{"formula": "CuPr4LiO8", "sg": "Cmmm, No. 65", "xc": "DFT-r2SCAN", "energy separation between the two highest valence bands [eV]": 0.62}
{"formula": "Ag2SrGeSe2S2", "sg": "C2, No. 5", "xc": "DFT-r2SCAN", "energy separation between the two highest valence bands [eV]": 1.63}
{"formula": "FrCuAu2S2", "sg": "C2/m", "xc": "r2SCAN+rVV10", "energy separation between the two highest valence bands [eV]": 0.49}
{"formula": "C8H10Br3Cu2NO2", "sg": "P-1, No. 2", "xc": "r2SCAN+rVV10", "energy separation between the two highest valence bands [eV]": 0.34}
{"formula": "C8H16Ag2N8Pt", "sg": "P-1, No. 2", "xc": "r2SCAN+rVV10", "energy separation between the two highest valence bands [eV]": 1.47}
{"formula": "C13H8Cl2N6O2", "sg": "P-1", "xc": "r2SCAN+rVV10", "energy separation between the two highest valence bands [eV]": 0.05}
{"formula": "ZrCuTlSe3", "sg": "Cmcm, No. 63", "xc": "DFT-r2SCAN", "energy separation between the two highest valence bands [eV]": 0.24}
{"formula": "GaScLi2Cl6", "sg": "R3, No. 146", "xc": "DFT-r2SCAN", "energy separation between the two highest valence bands [eV]": 1.42}
{"formula": "TlBS3", "sg": "Cc, No. 9", "xc": "DFT-r2SCAN", "energy separation between the two highest valence bands [eV]": 0.48}
{"formula": "C16H15N3S2", "sg": "P-1, No. 2", "xc": "r2SCAN+rVV10", "energy separation between the two highest valence bands [eV]": 0.00}
{"formula": "Ba3GeP4", "sg": "Pnma, No. 62", "xc": "r2SCAN+rVV10", "energy separation between the two highest valence bands [eV]": 0.00}
{"formula": "CuFrS", "sg": "Cmcm, No. 63", "xc": "r2SCAN+rVV10", "energy separation between the two highest valence bands [eV]": 0.23}
{"formula": "AlN", "sg": "P42/mnm, No. 136", "xc": "DFT-r2SCAN", "energy separation between the two highest valence bands [eV]": 0.06}
{"formula": "Cs4BrClF2", "sg": "P2/m, No. 10", "xc": "r2SCAN+rVV10", "energy separation between the two highest valence bands [eV]": 0.04}
{"formula": "KNa2P", "sg": "Pmmn", "xc": "r2SCAN+rVV10", "energy separation between the two highest valence bands [eV]": 0.00}
{"formula": "C12H15N3O7S", "sg": "P21, No. 4", "xc": "r2SCAN+rVV10", "energy separation between the two highest valence bands [eV]": 0.00}
{"formula": "CaBiInBr6", "sg": "P-31c", "xc": "r2SCAN+rVV10", "energy separation between the two highest valence bands [eV]": 0.12}
{"formula": "MgO", "sg": "Ibam, No. 72", "xc": "DFT-r2SCAN", "energy separation between the two highest valence bands [eV]": 0.39}
{"formula": "Ce2Tl3RbS6", "sg": "C2/m, No. 12", "xc": "r2SCAN+rVV10", "energy separation between the two highest valence bands [eV]": 0.59}
{"formula": "Cs3YBi2S6", "sg": "C2/m", "xc": "r2SCAN+rVV10", "energy separation between the two highest valence bands [eV]": 0.24}
{"formula": "TiGeF6", "sg": "Fm-3m", "xc": "r2SCAN+U", "energy separation between the two highest valence bands [eV]": 2.49}
{"formula": "CeCs2S2Br2", "sg": "I4/mmm, No. 139", "xc": "r2SCAN+rVV10", "energy separation between the two highest valence bands [eV]": 1.17}
{"formula": "Bi5Al3Br12", "sg": "R-3c", "xc": "r2SCAN+rVV10", "energy separation between the two highest valence bands [eV]": 0.00}
{"formula": "HoNd2K3O6", "sg": "C2/m, No. 12", "xc": "DFT-r2SCAN", "energy separation between the two highest valence bands [eV]": 0.00}